Calculated properties

C5 Si3 Ta1 Ti1 (#156) | BEEF-vdW | DOS near E_F (about ±0.4 eV): 0.200 states/eV per atom
Ag1 Ca6 Mg5 (#65) | r²SCAN (remark: metallic, and in good metals electrons carry most of the heat) | K/G: 1.89 | longitudinal elastic wave velocity (v_l): 4.69 km s⁻¹ | transverse speed of sound: 2.62 km s⁻¹ | Debye-averaged speed of sound: 2.91 km s⁻¹ | Debye temperature θ_D: 279 K | minimum phonon thermal conductivity: 0.57 W m⁻¹ K⁻¹